r2SCAN predicts that NbOs3 [#221] has a bulk modulus of 345 GPa.
r2SCAN predicts that SnP2N4 [#35] has an electron mass (along a) of 1.5 m_e, an electron mass (along b) of 1.6 m_e and an electron mass (along c) of 6.0 m_e.
r2SCAN+U predicts that MgCrBO4 [#62] has a rms displacement at 298 K (B, a) of 0.065 Å, a rms displacement at 298 K (B, b) of 0.062 Å, a rms displacement at 298 K (B, c) of 0.055 Å, a rms displacement at 298 K (O, a) of 0.066 Å, a rms displacement at 298 K (O, b) of 0.062 Å and a rms displacement at 298 K (O, c) of 0.060 Å.
r2SCAN predicts that Sr4As2O [#139] has a magnetic moment of 0.00 μB per atom.
r2SCAN+rVV10 predicts that Li2ThSb2 [#164] has an electron effective mass of 0.49 electron masses.
r2SCAN gives Mn2Fe4GeSi [P-4m2] an absorption of a small sphere in water (400 to 700 nm) of 15 μm²/μm³ and an absorption of a small sphere in water (700 to 1350 nm) of 6.0 μm²/μm³.
HSE06 gives ScIn3S6 [#146] a calculated band gap of 2.31 eV.
PBEsol predicts that MoZn4 [#229] has a formation energy of 0.71 eV per atom.
r2SCAN gives Gd2GaSbO7 [#74] an electron density of states mass of 0.38 m_e, an effective density of conduction states at 300 K of 5.9e+18 per cm³, a distance to the next conduction band of its spin of 0.87 eV, a hole mass of 2.6 m_e, a hole density of states mass of 5.6 m_e and an effective density of valence states at 300 K of 3.3e+20 per cm³.
r2SCAN shifted to the HSE06 gap predicts that cubic lanthanum oxyfluoride [#216] has a refractive index at long wavelengths of 1.82, an electronic permittivity of 3.32, a refractive index at 589 nm of 1.84, a Abbe number of 50, an onset of direct absorption at 1 per μm of 6.73 eV and a calculated onset above band gap of 0.01 eV.
r2SCAN gives La6Co2Ga [#71] a permittivity at 633 nm (ε1) of -5.2 and a permittivity at 633 nm (ε2) of 23.
r2SCAN+rVV10 with HSE06 band edges gives a substitutional Al impurity at the Mg site in BaMg2Sb2 [#164] (Δμ at the growth limit of lowest defect ΔH_f) a formation energy with Fermi level at valence band top (charge +1) of -0.51 eV and a formation energy with Fermi level at valence band top (charge 0) of 0.83 eV.
r2SCAN gives Ti3Mn3Ge2Si [#189] an absorption of a small sphere in water (400 to 700 nm) of 14 μm²/μm³ and an absorption of a small sphere in water (700 to 1350 nm) of 4.6 μm²/μm³.
r2SCAN gives Ag4Mo2O9 [#2] a density of 6.47 g/cm³.
r2SCAN+U predicts that AgNiF5 [#15] has a density of 4.71 g/cm³ and an energy above competing phases of 9 meV/atom.
r2SCAN+U gives In2CrSbO8 [#65] a distance to the next valence band of its spin of 0.13 eV.
r2SCAN predicts that a (001)-oriented surface of PdNi [#12] (8.6-Å-thick slab) (remark: doubtful: it includes the strain energy of another functional's geometry) has a surface energy of 1.82 J/m².
r2SCAN+rVV10 predicts that SnGeO3 [#148] (absolute temperature 600 K) has a median free path (heat carriers) of 86 nm, a median speed (heat carriers) of 3.1 km/s and a median lifetime (heat carriers) of 24 ps.
r2SCAN+U gives Mn3Fe2V(PO4)6 [#1] a formation energy of -2.27 eV per atom.
r2SCAN gives Cs2Li2TiO4 [P-1] a hole mass (at 9° from the normal to the bc plane) of 4.0 m_e, a hole mass (at 11° from c) of 5.5 m_e and a hole mass (at 3° from b) of 36 m_e.
r2SCAN+rVV10 with HSE06 band edges predicts that the Ba self-interstitial in BaMg2P2 [#164] (Δμ at the growth limit of lowest defect ΔH_f) (remark: further charges may be stable) has a formation energy with Fermi level in mid gap of 2.05 eV.
r2SCAN+rVV10 predicts that AgNbTe2 [#8] has a nearest neighbours (Ag–Te) of 2.70 Å and a nearest neighbours (Nb–Te) of 2.75 Å.
r2SCAN+rVV10 with HSE06 band edges predicts that a Se antisite on the Cd site in MgCdSe2 [#160] (remark: further charges may be stable) has a unpaired electrons (charge +2) of 0.00, a unpaired electrons (charge +1) of 1, a unpaired electrons (charge 0) of 0.00 and a unpaired electrons (charge -2) of 0.00.
HSE06 gives interstitial O in Cu2MgO4 [I41/a] a transition level above valence band (+2/+1) of 0.05 eV, a transition level below conduction band (+2/+1) of 2.06 eV, a transition level above valence band (+1/0) of 0.70 eV and a transition level below conduction band (+1/0) of 1.42 eV.